Simulation summary

Calculations on MoNiBa₂Se₆ [Fm3̄m] with WC (remark: doubtful; another spin order may be lower) yield a total spin moment of 1.37 μB per formula unit. Calculations on Al₃Re₂Hf₉ [P6₃/mmc] with r2SCAN yield a magnetic moment of 0.00 μB/formula unit. With PBE+U, we obtain for PdMnP₂O₇ [C2/c] (remark: another spin order may be lower) a total magnetic moment of 5.00 μB per formula unit. With r2SCAN, we obtain for La3AsTe3 [P213] a magnetic moment of 0.00 μB per formula unit. With r2SCAN+rVV10, we obtain for CuGaGeP3 [Pnnm] a magnetic moment of 0.00 μB/formula unit. With r2SCAN, we obtain for BeMnTi₂ [Fm3̄m] a magnetic moment of 0.00 μB/formula unit. With r2SCAN, we obtain for Cs2PdBi2 [Cmcm] a magnetic moment of 0.00 μB per formula unit. Calculations on Au₂BaSiS₄ [I222] with HSE06 yield a net magnetic moment of 0.00 μB per formula unit. Calculations on Ru₂Nb₃Li₁₉Te₆ [P4mm] with PBEsol yield a net magnetic moment of 0.00 μB/formula unit. With HSE06+D3, we obtain for gallium(III) sulfide (Ga₂S₃) [R3̄m] a total magnetic moment of 0.00 μB/formula unit. Calculations on Ni₈PtPd [P4/m] with r2SCAN+rVV10 (remark: another spin order may be lower) yield a net moment per formula unit of 6.66 μB. With r2SCAN, we obtain for In₂Ba₄Te₂Se₅ [P4/mbm] a total magnetic moment of 0.00 μB per formula unit. Calculations on La2AlO4 [P21/c] with r2SCAN yield a net moment per formula unit of 0.00 μB. Calculations on Al₅Co [P3̄m1] with optB88-vdW (remark: another spin order may be lower) yield a total spin moment of 0.50 μB/formula unit. With PBEsol, we obtain for Ca5Sb3 [P63/mcm] (remark: the magnetic order is undecided) a net magnetic moment of 0.66 μB per formula unit. With PBEsol, we obtain for Hf3VRh4 [I4/mmm] (remark: doubtful; another spin order may be lower) a magnetic moment per formula unit of 2.67 μB. With r2SCAN+rVV10, we obtain for LaCsTe₂ [Pmmn] a magnetic moment of 0.00 μB/formula unit. Calculations on Mo₄Ta₂C₃N₃ [P6̄2m] with r2SCAN yield a magnetic moment of 0.00 μB/formula unit. Calculations on ScGeTe₄ [Cmc2₁] with r2SCAN+D4 yield a magnetic moment per formula unit of 0.00 μB. With PBE+D3, we obtain for CeAuSn [P63mc] (remark: other calculations of this phase find no net moment) a magnetic moment of 0.97 μB per formula unit. Calculations on UNSe [P4/nmm] with r2SCAN yield a magnetic moment of 1.00 μB per formula unit. With r2SCAN+rVV10, we obtain for I-Cu2WS4 [I-42m] a net moment per formula unit of 0.00 μB. Calculations on GaZnSbTe [Pmn2₁] with r2SCAN+rVV10 yield a magnetic moment of 0.00 μB per formula unit. With r2SCAN, we obtain for G-phase Al₁₆Co₇Zr₆ (remark: the magnetic order is undecided) a total magnetic moment of 7.31 μB/formula unit.